Calculated properties

formula & space group & theory & unit cell volume (hexagonal axes, Z = 3) [Å³] \\
\hline
rhombohedral KLaO₂ & R3̄m & BLYP & 235.0 \\